- GeSn (Sn content 12.5%)/Si0.625Ge0.25Sn0.125 heterojunction (substrate: Ge0.9Sn0.1(110)): HSE06 + spin-orbit coupling CBO (second layer − the first layer) 0.0899 eV, VBO (first layer − the second layer) 0.399 eV, calculated energy gap of the first layer 0.295 eV, calculated energy gap of the second layer 0.784 eV